Calculated properties

Crystal & Space group & System & Functional & Remark & Result \\
\hline
Al1 Rh1 Y1 & P-62m, no. 189 & - & r2SCAN & - & average Bader volume of Y 15.0 Å3; average Bader volume of Rh 29.9 Å3; average Bader volume of Al 12.3 Å3 \\
Pt2 S6 Sn1 & C2/m, no. 12 & sulfur-on-tin antisite defect (S_Sn) & r²SCAN+rVV10 with HSE06 band edges & further charges may be stable & (2+/+) CTL above the VBM 0.00 eV; (2+/+) CTL below the CBM 1.93 eV; (+/0) CTL above the VBM 0.42 eV; (+/0) CTL below the CBM 1.51 eV \\
V2Mo6Cr & P-3m1 & - & r2SCAN & - & shear elastic modulus 108 GPa; Young's modulus 283 GPa; Poisson's ratio σ 0.31; calculated density 9.20 g/cm3; bulk modulus 255 GPa; universal elastic anisotropy (A_U) 0.39 \\
C₈H₆Br₂HgN₄ & P2₁/c, no. 14 & free carriers (electrons) & r²SCAN with spin–orbit coupling & - & Seebeck coefficient (1e+18 cm⁻³ doping, 600 K) -715 uV/K; Seebeck coefficient (1e+19 cm⁻³ doping, 600 K) -516 uV/K; Seebeck coefficient (1e+20 cm⁻³ doping, 600 K) -317 uV/K; Seebeck coefficient (1e+21 cm⁻³ doping, 600 K) -110 uV/K \\
Au1 F6 Zr1 & P-1, no. 2 & - & r²SCAN+rVV10 & - & hole mass 3° off the c-axis 16 m_0 \\
Cd3 Te4 Zn1 & P-4m2, no. 115 & - & PBEsol & - & computed direct gap E_g,dir 0.718 eV \\
Be2 Cs1 F6 Na1 & C2/c, no. 15 & - & r2SCAN & - & electron effective mass along an axis tilted 8 degrees from [10−1] 0.57 m_0; effective mass of electrons in the plane perpendicular to that direction 0.56 m_0 \\
SrCuPaS4 & P21/m & - & r²SCAN shifted to the HSE06 gap & - & refractive index at 589 nm for light polarized along b 2.86; n (λ = 589 nm, E nearly ⊥ bc) 3.27; n(589 nm) at 9° from c 3.33 \\
ScNbO4 & C2/m & - & r2SCAN & - & shear elastic modulus 54.3 GPa; Young's modulus 147 GPa; Poisson's ratio σ 0.35; calculated density 4.08 g/cm3; bulk modulus 166 GPa; universal elastic anisotropy (A_U) 1.3 \\
M-diniobium pentoxide & - & p-type carriers & HSE06 with spin–orbit coupling & The holes are so heavy that they may hop rather than move in bands, which the calculation assumes & peak relaxation-time-normalized power factor at 300 K 6.0 ×10¹⁰ W/(m K² s); peak relaxation-time-normalized power factor at 600 K 11 ×10¹⁰ W/(m K² s); peak relaxation-time-normalized power factor at 900 K 14 ×10¹⁰ W/(m K² s) \\
Ba1 Ca9 Sr3 & Cc, no. 9 & - & r2SCAN & - & asymmetry parameter η of the Ba EFG tensor 0.56 \\
K4Np3S8 & R-3m & - & r²SCAN+rVV10 & - & magnetization M 0.0 μB per atom \\
Ag3 Cu1 F8 Li3 & C2/m, no. 12 & - & r²SCAN shifted to the HSE06 gap & - & threshold energy for direct absorption of 1 per micrometer 3.60 eV; computed onset energy in excess of the band gap E_g 0.01 eV; threshold energy for direct absorption of 10 per micrometer 6.56 eV; α at 589 nm (direct transitions only) 0.00 per μm; ideal solar cell efficiency for a 0.5 μm thick absorber with direct absorption only 0.3 % \\
Mn3 Mo1 Ru2 & P4/mmm, no. 123 & - & PET-OMat-S (machine-learned potential) & - & lowest q = 0 optical phonon frequency ν_opt (minus sign if imaginary) 117.0 cm^-1 \\
Cu3CrO6 & R-3 & - & r2SCAN & - & phonon free energy F_ph(50 K) 62 meV/atom; phonon free energy F_ph(100 K) 60 meV/atom; phonon free energy F_ph(200 K) 51 meV/atom; phonon free energy F_ph(298 K) 35 meV/atom; phonon free energy F_ph(600 K) -54 meV/atom; phonon free energy F_ph(1000 K) -227 meV/atom \\
TaAs & I41md & (107) surface & r2SCAN & - & surface energy σ 2.1 J/m^2 \\
Ca2 Mg9 Y1 & R-3m, no. 166 & - & r2SCAN & - & optical absorption per unit volume of a small spherical particle in water between 400 and 700 nm 20 μm²/μm³; optical absorption per unit volume of a small spherical particle in water between 700 and 1350 nm 4.1 μm²/μm³ \\
GeS₂ (germanium disulphide) & I2₁3, no. 199 & substitutional phosphorus impurity at the sulfur site (P_S) & the study of a defect (r²SCAN+rVV10, along one configuration coordinate) & - & room-temperature linewidth of the acceptor emission band 0.35 eV; Huang-Rhys factor of the defect 9.4 \\
Ba1 H2 O14 P4 Si1 & P-1, no. 2 & free carriers (electrons) & HSE06 with spin–orbit coupling & - & peak relaxation-time-normalized power factor at 300 K 3.0 ×10¹⁰ W/(m K² s); peak relaxation-time-normalized power factor at 600 K 8.3 ×10¹⁰ W/(m K² s); peak relaxation-time-normalized power factor at 900 K 14 ×10¹⁰ W/(m K² s) \\
Sn3S5Se & Cm & - & r²SCAN+D3(BJ) & - & lowest q = 0 optical phonon frequency ν_opt (minus sign if imaginary) 55.04 cm^-1 \\
Lu₂Mo₃O₁₂ (lutetium molybdate) & P-42₁m, no. 113 & - & r²SCAN with spin–orbit coupling & - & valence-band spin splitting 17 meV; conduction-electron spin splitting 0.00 meV \\
Cs2RbCo2F7 & Imm2 & - & r²SCAN+U & - & magnetization M 0.0 μB per atom \\
Al2 Ba1 Ca2 Ge2 & Immm, no. 71 & - & r2SCAN & - & cell volume per atom 27 Å^3/atom \\
Cl6 Rb3 Ti1 & C2/c, no. 15 & - & HSE06 & - & computed E_g 2.8 eV \\
Sc4Ni2IrCu & R-3m & - & r2SCAN & - & average Bader volume of Sc 10.6 Å3; average Bader volume of Ni 19.9 Å3; average Bader volume of Ir 26.9 Å3; average Bader volume of Cu 20.6 Å3 \\
Sr3PdCu3 & C2/m & - & r2SCAN & - & plasma frequency 3.08 eV; square root of the mean-square Fermi velocity 4.77 ×10⁵ m/s; electrical resistivity times electron MFP 26.3 ×10⁻¹⁶ Ω m²; minimum plasma energy ħω_p 2.64 eV; largest principal plasma frequency 3.52 eV; product of resistivity and electron mean free path along the most favourable axis 20.4 ×10⁻¹⁶ Ω m² \\
a-SiO₂ with a Bi₃Pt metal gate & - & - & r2SCAN & a learned potential made the glass & EWF 3.967 eV; workfunction of the detached gate metal 3.989 eV; unrelaxed W_sep 0.036 J/m^2 \\
Fe1 Si3 Ta4 & I4/mcm, no. 140 & - & r2SCAN & - & plasma frequency 2.15 eV; square root of the mean-square Fermi velocity 2.87 ×10⁵ m/s; electrical resistivity times electron MFP 33.4 ×10⁻¹⁶ Ω m²; minimum plasma energy ħω_p 1.87 eV; largest principal plasma frequency 2.62 eV; product of resistivity and electron mean free path along the most favourable axis 23.3 ×10⁻¹⁶ Ω m² \\
Al1 Ca2 Ga3 & Cm, no. 8 & - & HSE12 & - & density of states N(E) averaged over approximately E_F ± 0.2 eV 0.238 states/eV per atom \\
Ag2 Cl6 Sn1 Sr1 & R3, no. 146 & - & HSE06 & - & cell volume per atom 28 Å^3/atom \\
Bi2 La4 S9 & Pnma, no. 62 & (100) facet, half a plane of S termination above S, La, BiS, Bi, S, S, S, S, La, La, La, S, S, S, S, La, La, La, S, S, S, S, Bi, BiS, La, S, 2 S and S & r²SCAN+rVV10 & - & surface energy σ 0.7 J/m^2 \\
Mg2Al2Te5 & P-3m1 & - & r²SCAN with spin–orbit coupling & - & valence-band spin splitting 0.00 meV; α (VB spin splitting) 0.00 eV Å; conduction-electron spin splitting 0.00 meV; spin-splitting strength α in the conduction band 0.00 eV Å \\